Simulation summary

* SbF3 (P4/nmm): r2SCAN+rVV10 (remark: elastically unstable) elastic constant (C11) 71.4 GPa, elastic constant (C12) 55.6 GPa, elastic constant (C13) 4.0 GPa, elastic constant (C33) 22.8 GPa, elastic constant (C44) -1.2 GPa, elastic constant (C66) 77.1 GPa
* wurtzite CuI (P63mc): r2SCAN+rVV10 and r2SCAN (remark: signs depend on the cell's orientation) piezoelectric stress coefficient (e15) -0.04 C/m², piezoelectric stress coefficient (e31) -0.08 C/m², piezoelectric stress coefficient (e33) 0.10 C/m²